crystal & symmetry & case & theory & energy of formation [eV/atom] \\
\hline
Mg2Cd3Se5 & I-4m2 & - & r²SCAN+rVV10 & -1.01 \\
O3 Pa1 Ra1 & Pnma, no. 62 & - & r²SCAN & -3.44 \\
Ca4AuSn8 & Pmm2 & - & r²SCAN & -0.45 \\
BaSrNi2S6 & P-6m2 & 1 + 1 superlattice & PET-OMat-S (machine-learned potential) & -0.87 \\
In1 Mg5 & P-62m, no. 189 & - & GGA-PBEsol & -0.05 \\
Cl4 O1 Rb2 Se1 & Cmcm, no. 63 & - & r²SCAN+rVV10 & -1.48 \\
Co3 Si1 Y2 & P6_3/mmc, no. 194 & - & r²SCAN & -0.33 \\
K1 Nb1 Te2 & P2_1/m, no. 11 & - & r²SCAN+rVV10 & -0.78 \\